Computed values

[r2SCAN+rVV10] Ti2Sn3TaSe3S3 [P63]: net magnetic moment = 0.00 μB per formula unit
[DFT (r2SCAN)] LaCuH [P4/mmm]: net magnetic moment = 0.25 μB per formula unit
[r2SCAN+D3(BJ)] Ta3VPt4 [Fmm2] (remark: another spin order may be lower): total magnetic moment per formula unit = 0.90 μB
[r2SCAN+rVV10] Ba4P [Cm]: total magnetic moment per formula unit = 0.59 μB
[hybrid DFT (HSE06)] Dy4SnSiS2 [I-4m2] (remark: another spin order may be lower): total magnetic moment = 20.04 μB per formula unit
[optB88-vdW] Cu2ReCl6 [R-3]: magnetic moment = 0.00 μB per formula unit
[PBEsol+U] La2NiAlO6 [R-3] (remark: another spin order may be lower): total magnetic moment per formula unit = 1.0 μB
[DFT (r2SCAN)] La2Nb2O7Br2 [P42/m]: total magnetic moment = 0.00 μB/formula unit
[DFT (r2SCAN)] Li2CoGa8 [P4/mmm]: magnetic moment = 0.00 μB/formula unit
[r2SCANh] Cd2GeSiP4 [I-4]: total magnetic moment = 0.00 μB/formula unit
[r2SCAN+rVV10] RbLuHf2O6 [Ima2]: net magnetic moment = 0.00 μB per formula unit
[DFT (r2SCAN)] PbAcO2Cl [Cmcm]: total magnetic moment = 0.00 μB per formula unit
[DFT (r2SCAN)] PbAlO3 [R3]: magnetic moment = 0.00 μB/formula unit
[DFT (r2SCAN)] MnAu2Al [Fm-3m]: magnetic moment = 4.05 μB per formula unit
[DFT (r2SCAN)] lithium lead triiodide [P21/m]: total magnetic moment = 0.00 μB per formula unit
[DFT (PBE)] sulfate of potash [Cmcm]: magnetic moment = 0.00 μB per formula unit
[r2SCAN+rVV10] TlHf2Te4 [P-3m1]: total spin moment = 0.00 μB per formula unit
[hybrid DFT (HSE06)] Na2AgP [P63/mmc]: magnetic moment = 0.00 μB per formula unit
[DFT (r2SCAN)] Li2Cu2O3 [C2/c]: net moment = 0.00 μB/formula unit
[r2SCAN+U] Na2CoCl2F2 [C2/m]: magnetic moment = 3.00 μB per formula unit
[DFT (PBEsol)] TiV3B4 [Pmm2]: magnetic moment = 0.00 μB/formula unit
[DFT (r2SCAN)] SnNbF6 [C2/m]: magnetic moment per formula unit = 1.00 μB
[SCAN] IrRuCo2 [P4/mmm] (remark: another spin order may be lower): total magnetic moment per formula unit = 3.43 μB
[HSEsol] ScAlTeO6 [P42nm]: net moment = 0.00 μB per formula unit